DFT results

C15 Co₂Gd by r²SCAN, Reuss's bound at 300 K -> Reuss bulk modulus at 300 K by r2SCAN 108.1 GPa
Cu₂Lu₂O₅ (Pna2₁, No. 33) by r²SCAN, Reuss's bound at 300 K -> Reuss bulk modulus at 300 K by r2SCAN 136.7 GPa
Ga₂BaSiSe₆ (P1, No. 1) by r²SCAN, Reuss's bound at 300 K -> Reuss bulk modulus at 300 K by r2SCAN 27.6 GPa